DFT results

When SrZn4Ga3 (P4/mmm) is calculated with DFT-r2SCAN, the ΔE_hull is 68 meV per atom, the cohesive energy (E_coh) is 2.28 eV/atom, the DOS at E_F is 0.30 per eV per atom, the γ_band is 5.76 mJ/(mol K²) and the crystallographic density D_x is 6.11 g/cm^3.
When TaNb6Sb (Pm-3) is calculated with DFT-r2SCAN, the ΔE_hull is 0.0 meV per atom, the cohesive energy (E_coh) is 6.34 eV/atom, the DOS at E_F is 0.44 per eV per atom, the γ_band is 8.24 mJ/(mol K²), the crystallographic density D_x is 9.69 g/cm^3 and the ΔH_f (incl. SOC) is -0.202 eV/atom.
When AgRh5S8 (F-43m) is calculated with DFT-r2SCAN, the ΔE_hull is 67 meV per atom, the cohesive energy (E_coh) is 4.35 eV/atom, the DOS at E_F is 0.40 per eV per atom, the γ_band is 13.2 mJ/(mol K²) and the crystallographic density D_x is 5.88 g/cm^3.
We ran DFT-r2SCAN on LaHfB4 (P6/mmm) and found that its ΔE_hull is 91 meV per atom, its cohesive energy (E_coh) is 6.55 eV/atom, its DOS at E_F is 0.30 per eV per atom, its γ_band is 4.20 mJ/(mol K²), its crystallographic density D_x is 8.51 g/cm^3 and its ΔH_f (incl. SOC) is -0.704 eV/atom.
We ran DFT-r2SCAN on Cu3Au12Zn (P4/mmm) and found that its ΔE_hull is 16 meV per atom, its cohesive energy (E_coh) is 3.44 eV/atom, its DOS at E_F is 0.28 per eV per atom, its γ_band is 10.6 mJ/(mol K²), its crystallographic density D_x is 16.74 g/cm^3 and its ΔH_f (incl. SOC) is -0.060 eV/atom.
We ran DFT-r2SCAN on Ta2Ni3Si (R-3m) and found that its ΔE_hull is 14 meV per atom, its cohesive energy (E_coh) is 6.27 eV/atom, its DOS at E_F is 0.49 per eV per atom, its γ_band is 7.02 mJ/(mol K²), its crystallographic density D_x is 12.22 g/cm^3 and its ΔH_f (incl. SOC) is -0.513 eV/atom.
We ran DFT-r2SCAN on Ir3Pd (I4/mmm) and found that its ΔE_hull is 127 meV per atom, its cohesive energy (E_coh) is 6.24 eV/atom, its DOS at E_F is 1.16 per eV per atom, its γ_band is 10.88 mJ/(mol K²), its crystallographic density D_x is 19.82 g/cm^3 and its ΔH_f (incl. SOC) is 0.117 eV/atom.
We ran DFT-r2SCAN on BaZnIn3 (I-4m2) and found that its ΔE_hull is 41 meV per atom, its cohesive energy (E_coh) is 2.58 eV/atom, its DOS at E_F is 0.35 per eV per atom, its γ_band is 4.15 mJ/(mol K²) and its crystallographic density D_x is 6.49 g/cm^3.